Computed values

Hg0.5625Mg0.4375S0.625Se0.375/MgSe on InP(001) | HSE06+SOC | barrier height for electrons going from Hg$_{0.5625}$Mg$_{0.4375}$S$_{0.625}$Se$_{0.375}$ to MgSe: 1.470 eV | barrier height for holes going from Hg$_{0.5625}$Mg$_{0.4375}$S$_{0.625}$Se$_{0.375}$ to MgSe: 0.546 eV | calculated E$_{g}$(Hg$_{0.5625}$Mg$_{0.4375}$S$_{0.625}$Se$_{0.375}$): 1.508 eV | calculated E$_{g}$(MgSe): 3.524 eV